{"formula": "Cu2ZrAs2", "sg": "P-3m1", "xc": "r²SCAN", "unit cell volume [Å³]": 85.45, "number of atoms in the cell": 5}
{"formula": "Hg3STe2", "sg": "I-4m2", "xc": "r²SCAN", "unit cell volume [Å³]": 387.3, "number of atoms in the cell": 12}
{"formula": "HgAs2", "sg": "P-3m1", "xc": "r²SCAN+D4", "unit cell volume (3 atoms) [Å³]": 82.11}
{"formula": "barium pyroborate", "sg": "Pbcn", "xc": "r²SCAN", "unit cell volume [Å³]": 495.0, "number of formula units Z": 4}
{"formula": "Ni2Co3CuTa2", "sg": "Cmmm", "xc": "GGA-PBEsol", "unit cell volume (Z = 2) [Å³]": 189.9}
{"formula": "ordered Hf0.5Zr0.5O2", "sg": "P2_1/c", "xc": "SevenNet-0 (machine-learned potential)", "unit cell volume [Å³]": 156.3, "number of atoms in the cell": 12}
{"formula": "ZnHg3CdS5", "sg": "R3m", "xc": "PET-OMat-S (machine-learned potential)", "unit cell volume (hexagonal axes) [Å³]": 762.2, "number of formula units Z": 3}
{"formula": "ZnH4As2O8", "sg": "Fdd2", "xc": "r²SCAN", "unit cell volume [Å³]": 1477, "number of formula units Z": 8}
{"formula": "ordered Cd0.8Hg0.2S0.8Te0.2", "sg": "I-4m2", "xc": "Stillinger-Weber (force field)", "unit cell volume (20 atoms) [Å³]": 530.5}
{"formula": "bismuth dioxide", "sg": "C2/c", "xc": "TM", "unit cell volume (24 atoms) [Å³]": 339.2}
{"formula": "Ti2ZrHfO8", "sg": "Pm", "xc": "GGA-PBEsol", "unit cell volume [Å³]": 221.8, "number of formula units Z": 1}
{"formula": "GaSc2N3", "sg": "P-3m1", "xc": "GGA-PBEsol", "unit cell volume (Z = 1) [Å³]": 63.34, "volume per atom [Å³]": 10.56}
{"formula": "Al2NiRuTi2", "sg": "P-6m2", "xc": "r²SCAN", "unit cell volume [Å³]": 85.65, "number of formula units Z": 1, "volume per atom [Å³]": 14.27}
{"formula": "TaSi", "sg": "P-6m2", "xc": "DFT-LDA", "unit cell volume [Å³]": 30.91, "number of atoms in the cell": 2}
{"formula": "K2CoH5", "sg": "I4mm", "xc": "r²SCAN", "unit cell volume [Å³]": 244.8, "number of formula units Z": 2}
{"formula": "AlGaInN3", "sg": "Pmm2", "xc": "GGA-PBEsol", "unit cell volume (12 atoms) [Å³]": 147.5, "volume per atom [Å³]": 12.30}
{"formula": "K2PtS2", "sg": "Immm", "xc": "GGA-PBEsol", "unit cell volume [Å³]": 234.3, "number of formula units Z": 2}
{"formula": "KIO3", "sg": "P-421c", "xc": "r²SCAN", "unit cell volume [Å³]": 714.0, "number of formula units Z": 8, "volume per atom [Å³]": 17.85}
{"formula": "Bi2SbSe3", "sg": "P-3m1", "xc": "r²SCAN", "unit cell volume [Å³]": 163.8, "number of atoms in the cell": 6, "volume per atom [Å³]": 27.30}
{"formula": "KYNi3As3O", "sg": "P4/mmm", "xc": "r²SCAN", "unit cell volume [Å³]": 647.3, "number of atoms in the cell": 36}
{"formula": "Hf2NS", "sg": "Pmm2", "xc": "DFT-LDA", "unit cell volume (4 atoms) [Å³]": 55.70}
{"formula": "Pt2Li5H12", "sg": "C2", "xc": "r²SCAN", "unit cell volume [Å³]": 355.3, "number of atoms in the cell": 38, "volume per atom [Å³]": 9.350}
{"formula": "TlRb3O3", "sg": "C2/m", "xc": "r²SCAN+rVV10", "unit cell volume [Å³]": 619.1, "number of formula units Z": 4}
{"formula": "PtAsS", "sg": "P2_13", "xc": "BEEF-vdW", "unit cell volume [Å³]": 224.0, "number of atoms in the cell": 12}